First-principles data

Q: What does r²SCAN give for Ti<sub>6</sub>As<sub>2</sub>O (C2/m)?
A: The energy above the hull (EAH) is 42 meV per atom, the cohesion energy is 5.32 eV per atom, the DOS(E<sub>F</sub>) is 0.64 per eV per atom, the bare linear specific-heat coefficient γ<sub>b</sub> is 13.50 mJ/(mol K²) and the crystal density is 5.73 g/cc.

Task: estimate the r²SCAN result for PrRhC<sub>2</sub> (Amm2).
Answer: energy above the hull (EAH) 11 meV per atom, DOS(E<sub>F</sub>) 0.18 per eV per atom, bare linear specific-heat coefficient γ<sub>b</sub> 1.72 mJ/(mol K²) and crystal density 7.57 g/cc

Task: estimate the r²SCAN result for NbPd<sub>6</sub>Au<sub>2</sub> (P4<sub>2</sub>/mnm).
Answer: energy above the hull (EAH) 19 meV per atom, cohesion energy 4.49 eV per atom, DOS(E<sub>F</sub>) 0.44 per eV per atom, bare linear specific-heat coefficient γ<sub>b</sub> 9.36 mJ/(mol K²), crystal density 13.28 g/cc and formation energy per atom including spin-orbit coupling -0.289 eV per atom

Task: estimate the r2SCAN+rVV10 result for SrTi<sub>3</sub>Bi<sub>4</sub> (Fmmm).
Answer: energy above the hull (EAH) 0.0 meV per atom, cohesion energy 3.88 eV per atom, DOS(E<sub>F</sub>) 0.33 per eV per atom, bare linear specific-heat coefficient γ<sub>b</sub> 6.32 mJ/(mol K²), crystal density 8.88 g/cc and formation energy per atom including spin-orbit coupling -0.484 eV per atom

Task: estimate the r²SCAN result for Sc2C (P-31m).
Answer: energy above the hull (EAH) 112 meV per atom, cohesion energy 5.69 eV per atom, DOS(E<sub>F</sub>) 0.62 per eV per atom, bare linear specific-heat coefficient γ<sub>b</sub> 4.35 mJ/(mol K²) and crystal density 3.36 g/cc

Q: What does r²SCAN give for Ca<sub>2</sub>Au<sub>3</sub>Si (Cm)?
A: The energy above the hull (EAH) is 0.0 meV per atom, the cohesion energy is 3.95 eV per atom, the DOS(E<sub>F</sub>) is 0.38 per eV per atom, the bare linear specific-heat coefficient γ<sub>b</sub> is 5.46 mJ/(mol K²), the crystal density is 9.11 g/cc and the formation energy per atom including spin-orbit coupling is -0.779 eV per atom.

Task: estimate the r²SCAN result for NiCr<sub>3</sub>(SO<sub>4</sub>)<sub>6</sub> (R3).
Answer: energy above the hull (EAH) 10 meV per atom, cohesion energy 4.58 eV per atom, DOS(E<sub>F</sub>) 0.33 per eV per atom, bare linear specific-heat coefficient γ<sub>b</sub> 26.5 mJ/(mol K²) and crystal density 3.13 g/cc

Task: estimate the r²SCAN result for YScNi<sub>2</sub>Zn (Imm2).
Answer: energy above the hull (EAH) 16 meV per atom, cohesion energy 4.23 eV per atom, DOS(E<sub>F</sub>) 0.57 per eV per atom, bare linear specific-heat coefficient γ<sub>b</sub> 6.70 mJ/(mol K²) and crystal density 6.19 g/cc

Task: estimate the r²SCAN result for MgMnAu<sub>2</sub> (P4/mmm).
Answer: energy above the hull (EAH) 23 meV per atom, cohesion energy 3.40 eV per atom, DOS(E<sub>F</sub>) 0.35 per eV per atom, bare linear specific-heat coefficient γ<sub>b</sub> 3.28 mJ/(mol K²), crystal density 11.53 g/cc and formation energy per atom including spin-orbit coupling -0.468 eV per atom

Task: estimate the r2SCAN+rVV10 result for Sr<sub>3</sub>ZnGa (Cmcm).
Answer: energy above the hull (EAH) 23 meV per atom, cohesion energy 2.37 eV per atom, DOS(E<sub>F</sub>) 0.63 per eV per atom, bare linear specific-heat coefficient γ<sub>b</sub> 7.45 mJ/(mol K²) and crystal density 3.95 g/cc

Task: estimate the r²SCAN result for CuGaSn (R-3m).
Answer: energy above the hull (EAH) 88 meV per atom, cohesion energy 3.32 eV per atom, DOS(E<sub>F</sub>) 0.33 per eV per atom, bare linear specific-heat coefficient γ<sub>b</sub> 2.34 mJ/(mol K²), crystal density 7.36 g/cc and formation energy per atom including spin-orbit coupling 0.012 eV per atom

Q: What does r²SCAN give for Sr<sub>5</sub>Ga<sub>2</sub> (C2/c)?
A: The energy above the hull (EAH) is 13 meV per atom, the cohesion energy is 2.38 eV per atom, the DOS(E<sub>F</sub>) is 0.53 per eV per atom, the bare linear specific-heat coefficient γ<sub>b</sub> is 8.68 mJ/(mol K²) and the crystal density is 3.38 g/cc.

Task: estimate the r²SCAN result for Y<sub>5</sub>MgRu<sub>4</sub> (P4/mmm).
Answer: energy above the hull (EAH) 13 meV per atom, cohesion energy 5.05 eV per atom, DOS(E<sub>F</sub>) 0.57 per eV per atom, bare linear specific-heat coefficient γ<sub>b</sub> 13.5 mJ/(mol K²) and crystal density 6.79 g/cc

Q: What does r²SCAN give for Ba<sub>3</sub>U<sub>4</sub>N<sub>9</sub> (R-3m)?
A: The energy above the hull (EAH) is 0.0 meV per atom, the cohesion energy is 5.91 eV per atom, the DOS(E<sub>F</sub>) is 0.17 per eV per atom, the bare linear specific-heat coefficient γ<sub>b</sub> is 6.2 mJ/(mol K²), the crystal density is 8.97 g/cc and the formation energy per atom including spin-orbit coupling is -1.506 eV per atom.

Q: What does r²SCAN give for Zr<sub>4</sub>CoP (P4/mcc)?
A: The energy above the hull (EAH) is 117 meV per atom, the cohesion energy is 5.76 eV per atom, the DOS(E<sub>F</sub>) is 0.88 per eV per atom, the bare linear specific-heat coefficient γ<sub>b</sub> is 12.42 mJ/(mol K²) and the crystal density is 6.78 g/cc.

Q: What does r²SCAN give for Pd<sub>2</sub>Au<sub>8</sub>Sn (C2/m)?
A: The energy above the hull (EAH) is 87 meV per atom, the cohesion energy is 3.59 eV per atom, the DOS(E<sub>F</sub>) is 0.34 per eV per atom, the bare linear specific-heat coefficient γ<sub>b</sub> is 8.9 mJ/(mol K²), the crystal density is 16.49 g/cc and the formation energy per atom including spin-orbit coupling is -0.055 eV per atom.

Q: What does r²SCAN give for NaMo<sub>3</sub>S<sub>3</sub> (P6<sub>3</sub>/m)?
A: The energy above the hull (EAH) is 10 meV per atom, the cohesion energy is 4.69 eV per atom, the DOS(E<sub>F</sub>) is 0.008 per eV per atom, the bare linear specific-heat coefficient γ<sub>b</sub> is 0.133 mJ/(mol K²) and the crystal density is 4.96 g/cc.

Q: What does r²SCAN give for FeCoPt (P6<sub>3</sub>/mmc)?
A: The energy above the hull (EAH) is 86 meV per atom, the cohesion energy is 5.21 eV per atom, the DOS(E<sub>F</sub>) is 0.25 per eV per atom, the bare linear specific-heat coefficient γ<sub>b</sub> is 1.77 mJ/(mol K²), the crystal density is 13.34 g/cc and the formation energy per atom including spin-orbit coupling is -0.175 eV per atom.

Q: What does r²SCAN give for MnRuO4 (I41md)?
A: The energy above the hull (EAH) is 4 meV per atom, the cohesion energy is 5.08 eV per atom, the DOS(E<sub>F</sub>) is 0.15 per eV per atom, the bare linear specific-heat coefficient γ<sub>b</sub> is 2.10 mJ/(mol K²) and the crystal density is 6.16 g/cc.

Task: estimate the r²SCAN result for Ti<sub>2</sub>Ge (I4/mmm).
Answer: energy above the hull (EAH) 24 meV per atom, cohesion energy 5.06 eV per atom, DOS(E<sub>F</sub>) 0.68 per eV per atom, bare linear specific-heat coefficient γ<sub>b</sub> 4.80 mJ/(mol K²) and crystal density 5.72 g/cc

Q: What does r2SCAN+U give for CaCr<sub>3</sub>(BO<sub>3</sub>)<sub>4</sub> (R32)?
A: The energy above the hull (EAH) is 40 meV per atom, the DOS(E<sub>F</sub>) is 0.26 per eV per atom, the bare linear specific-heat coefficient γ<sub>b</sub> is 12.0 mJ/(mol K²) and the crystal density is 3.73 g/cc.

Task: estimate the r²SCAN result for YTiFe<sub>11</sub>C (Imm2).
Answer: energy above the hull (EAH) 85 meV per atom, cohesion energy 4.90 eV per atom, DOS(E<sub>F</sub>) 0.45 per eV per atom, bare linear specific-heat coefficient γ<sub>b</sub> 14.8 mJ/(mol K²) and crystal density 7.08 g/cc

Task: estimate the r2SCAN+U+rVV10 result for Au<sub>2</sub>VBr<sub>6</sub> (C2/c).
Answer: energy above the hull (EAH) 93 meV per atom, DOS(E<sub>F</sub>) 0.30 per eV per atom, bare linear specific-heat coefficient γ<sub>b</sub> 6.48 mJ/(mol K²), crystal density 6.03 g/cc and formation energy per atom including spin-orbit coupling -0.435 eV per atom

Task: estimate the r²SCAN result for Sc<sub>8</sub>GaC<sub>4</sub> (I4/m).
Answer: energy above the hull (EAH) 110 meV per atom, cohesion energy 5.61 eV per atom, DOS(E<sub>F</sub>) 0.57 per eV per atom, bare linear specific-heat coefficient γ<sub>b</sub> 17.6 mJ/(mol K²) and crystal density 3.58 g/cc

Q: What does r²SCAN give for TiFeCo<sub>2</sub>Ir<sub>2</sub>Al<sub>2</sub> (P-4m2)?
A: The energy above the hull (EAH) is 38 meV per atom, the cohesion energy is 5.76 eV per atom, the DOS(E<sub>F</sub>) is 0.19 per eV per atom, the bare linear specific-heat coefficient γ<sub>b</sub> is 3.60 mJ/(mol K²), the crystal density is 10.48 g/cc and the formation energy per atom including spin-orbit coupling is -0.717 eV per atom.

Q: What does r²SCAN give for ScNiRu2Ga4 (R-3m)?
A: The energy above the hull (EAH) is 110 meV per atom, the cohesion energy is 4.50 eV per atom, the DOS(E<sub>F</sub>) is 0.31 per eV per atom, the bare linear specific-heat coefficient γ<sub>b</sub> is 5.76 mJ/(mol K²) and the crystal density is 8.32 g/cc.

Q: What does r²SCAN give for Li<sub>2</sub>Tm<sub>3</sub>Ge<sub>3</sub> (Cmcm)?
A: The energy above the hull (EAH) is 86 meV per atom, the DOS(E<sub>F</sub>) is 0.22 per eV per atom, the bare linear specific-heat coefficient γ<sub>b</sub> is 4.24 mJ/(mol K²), the crystal density is 7.66 g/cc and the net moment of the non-4f electrons is 0.93 μB per formula unit.

Q: What does r²SCAN give for YPd6Ga4 (P-6m2)?
A: The energy above the hull (EAH) is 0.0 meV per atom, the cohesion energy is 4.43 eV per atom, the DOS(E<sub>F</sub>) is 0.50 per eV per atom, the bare linear specific-heat coefficient γ<sub>b</sub> is 13.0 mJ/(mol K²) and the crystal density is 9.38 g/cc.

Q: What does r²SCAN give for LaIr<sub>3</sub>Si<sub>2</sub> (Imma)?
A: The energy above the hull (EAH) is 0.0 meV per atom, the cohesion energy is 6.81 eV per atom, the DOS(E<sub>F</sub>) is 0.21 per eV per atom, the bare linear specific-heat coefficient γ<sub>b</sub> is 2.94 mJ/(mol K²), the crystal density is 12.84 g/cc and the formation energy per atom including spin-orbit coupling is -1.011 eV per atom.

Q: What does r²SCAN give for Y4RhIn12 (Im-3m)?
A: The energy above the hull (EAH) is 27 meV per atom, the cohesion energy is 3.52 eV per atom, the DOS(E<sub>F</sub>) is 0.27 per eV per atom, the bare linear specific-heat coefficient γ<sub>b</sub> is 10.9 mJ/(mol K²) and the crystal density is 7.50 g/cc.

Q: What does r²SCAN give for Hf<sub>2</sub>CuAl<sub>3</sub> (Cm)?
A: The energy above the hull (EAH) is 56 meV per atom, the cohesion energy is 5.01 eV per atom, the DOS(E<sub>F</sub>) is 0.35 per eV per atom, the bare linear specific-heat coefficient γ<sub>b</sub> is 4.92 mJ/(mol K²), the crystal density is 8.25 g/cc and the formation energy per atom including spin-orbit coupling is -0.446 eV per atom.

Q: What does r²SCAN give for Pd<sub>4</sub>SnB (Cmc2<sub>1</sub>)?
A: The energy above the hull (EAH) is 72 meV per atom, the cohesion energy is 4.64 eV per atom, the DOS(E<sub>F</sub>) is 0.36 per eV per atom, the bare linear specific-heat coefficient γ<sub>b</sub> is 5.10 mJ/(mol K²), the crystal density is 10.06 g/cc and the formation energy per atom including spin-orbit coupling is -0.325 eV per atom.